CaTm2S4 in Pnma, at 300 K
functional: r2SCAN
cubic-to-harmonic force ratio in percent at classical thermal displacements: 18
percentage share of four-phonon interactions in the scattering of heat-conducting phonons: 4
percentage of lattice thermal conductivity from wave-like tunnelling: 5

Ag2MgSiSe3S in Cm, at 300 K
functional: r2SCAN
cubic-to-harmonic force ratio in percent at classical thermal displacements: 22
percentage share of four-phonon interactions in the scattering of heat-conducting phonons: 27
percentage of lattice thermal conductivity from wave-like tunnelling: 23

Sc3GaO6 in R-3, at 300 K
functional: r2SCAN
cubic-to-harmonic force ratio in percent at classical thermal displacements: 14
percentage share of four-phonon interactions in the scattering of heat-conducting phonons: 3
percentage of lattice thermal conductivity from wave-like tunnelling: 6

PtSnS4 in C2/m, at 300 K
functional: r²SCAN+rVV10
cubic-to-harmonic force ratio in percent at classical thermal displacements: 14
percentage share of four-phonon interactions in the scattering of heat-conducting phonons: 5
percentage of lattice thermal conductivity from wave-like tunnelling: 0.00

Mg4B6O12S in I-43m, at 600 K
functional: r2SCAN
cubic-to-harmonic force ratio in percent at classical thermal displacements: 16
percentage share of four-phonon interactions in the scattering of heat-conducting phonons: 8
percentage of lattice thermal conductivity from wave-like tunnelling: 12

RbZn2(BO3)Cl2 in R32, at 300 K
functional: r2SCAN
cubic-to-harmonic force ratio in percent at classical thermal displacements: 18

MgFeP2O7 in P-1, at 300 K
functional: r²SCAN+U
cubic-to-harmonic force ratio in percent at classical thermal displacements: 13
percentage share of four-phonon interactions in the scattering of heat-conducting phonons: 9
percentage of lattice thermal conductivity from wave-like tunnelling: 8

Zr3Pd4Bi2Sb2 in I-42m, at 600 K
functional: r2SCAN
cubic-to-harmonic force ratio in percent at classical thermal displacements: 23
percentage share of four-phonon interactions in the scattering of heat-conducting phonons: 6
percentage of lattice thermal conductivity from wave-like tunnelling: 4

Zn2PdF6 in P-31m, at 300 K
functional: r2SCAN
cubic-to-harmonic force ratio in percent at classical thermal displacements: 21
percentage share of four-phonon interactions in the scattering of heat-conducting phonons: 8
percentage of lattice thermal conductivity from wave-like tunnelling: 5

1T-SnSe2 in P-3m1, at 300 K
functional: r²SCAN+rVV10
cubic-to-harmonic force ratio in percent at classical thermal displacements: 17
percentage share of four-phonon interactions in the scattering of heat-conducting phonons: 5
percentage of lattice thermal conductivity from wave-like tunnelling: 1

LaYS3 in P2_1/m, at 300 K
functional: r2SCAN
cubic-to-harmonic force ratio in percent at classical thermal displacements: 16
percentage share of four-phonon interactions in the scattering of heat-conducting phonons: 10
percentage of lattice thermal conductivity from wave-like tunnelling: 19

BaV(PO4)2 in C2/m, at 600 K
functional: r²SCAN+U
cubic-to-harmonic force ratio in percent at classical thermal displacements: 19
percentage share of four-phonon interactions in the scattering of heat-conducting phonons: 27
percentage of lattice thermal conductivity from wave-like tunnelling: 33

Pb2(BO3)Br in P321, at 300 K
functional: r2SCAN
cubic-to-harmonic force ratio in percent at classical thermal displacements: 17

Ba2GaNbO6 in Fm-3m, at 600 K
functional: r2SCAN
cubic-to-harmonic force ratio in percent at classical thermal displacements: 20
percentage share of four-phonon interactions in the scattering of heat-conducting phonons: 11
percentage of lattice thermal conductivity from wave-like tunnelling: 18

KErO2 in R-3m, at 300 K
functional: r2SCAN
cubic-to-harmonic force ratio in percent at classical thermal displacements: 18
percentage share of four-phonon interactions in the scattering of heat-conducting phonons: 8
percentage of lattice thermal conductivity from wave-like tunnelling: 1

PrOI in P4/nmm, at 300 K
functional: r²SCAN+rVV10
cubic-to-harmonic force ratio in percent at classical thermal displacements: 15
percentage share of four-phonon interactions in the scattering of heat-conducting phonons: 11
percentage of lattice thermal conductivity from wave-like tunnelling: 1